r2SCAN gives CaZrN2 [R-3m] a unit cell volume (hexagonal axes) of 159.4 Å³ and a number of atoms in the cell of 12. PBEsol predicts that Cu1 Pd4 [I4/mmm] has a volume of the unit cell of 139.4 Å³, a number of formula units Z of 2 and a volume per atom of 13.94 Å³. r²SCAN+rVV10 gives O4 Sb1 Ta1 [Pbcn] a cell volume (Z = 4) of 331.2 Å³. vdW-DF3-opt2 gives Cu1 S1 Se1 [P2$_1$3] a unit cell volume (Z = 4) of 210.8 Å³.